AuAsTe (Cm)
functional: r2SCAN+rVV10
cell volume (Z = 4): 293.2 Å³